DFT results

Formula, Symmetry, Theory, Result
Heusler Co2TiSi, -, HSEsol, conventional cell volume (16 atoms) 182.9 Å³; volume per atom 11.43 Å³
PdAu3Re4N8, P63/mmc, PBEsol, cell volume V 364.2 Å³; number of atoms in the cell 32; volume per atom 11.38 Å³
Sc2FeRuIn2, Amm2, PET-OMat-S (machine-learned potential), cell volume 216.8 Å³; number of atoms in the cell 12
In2Ga3As3Sb2, Cm, r2SCAN+D3(BJ)-ATM, unit cell volume 540.0 Å³; number of formula units Z 2
NiIrP6, C2/m, r2SCAN, unit cell volume 499.8 Å³; number of formula units Z 4
In2Al5As4Bi3, R3m, MACE-MPA-0 (machine-learned potential), "cell volume (hexagonal axes, 42 atoms) 1205 Å³"
cuprite cuprous oxide, -, PBE, unit cell volume (Z = 2) 79.08 Å³
LiAgIn2S4, I-42m, r2SCAN+rVV10, unit cell volume 371.7 Å³; number of atoms in the cell 16; volume per atom 23.23 Å³
AgCuBi2S2Te2, C2, LDA, unit-cell volume (16 atoms) 446.2 Å³; volume per atom 27.89 Å³
HfAs, P63/mmc, PBE, unit cell volume (4 atoms) 81.60 Å³; volume per atom 20.40 Å³
silicon carbide, R-3m, PET-OMat-S (machine-learned potential), cell volume V (hexagonal axes) 133.4 Å³; number of atoms in the cell 12
Cr2Mn3Ga, P-3m1, r2SCAN, unit cell volume 86.10 Å³; number of atoms in the cell 6
MgTiPd, P4/nmm, r2SCAN, unit cell volume 102.4 Å³; number of formula units Z 2
copper(II) hexafluorosilicate, P-1, r2SCAN, volume of the conventional unit cell (Z = 1) 86.71 Å³; volume per atom 10.84 Å³
RbGd2CuSe4, Cmcm, r2SCAN, conventional cell volume 861.8 Å³; number of atoms in the cell 32; volume per atom 26.93 Å³
K2NaNbO4, I-4, PBEsol, conventional cell volume 302.9 Å³; number of formula units Z 2; volume per atom 18.93 Å³